* NiPu2O8 (C2/m): r2SCAN+U total magnetic moment 0.00 μB/formula unit
* AgCo7 (P4/mmm): rVV10+SOC (remark: another spin order may be lower) total spin moment 11.34 μB per formula unit